Formula  Symmetry  Functional  Shortest H–X distance (X in the first shell) [Å]  Longest center-to-vertex distance in the H coordination polyhedron [Å]
C2H6N4Se2  P2_1/c  HSE06+D3  1.021  1.027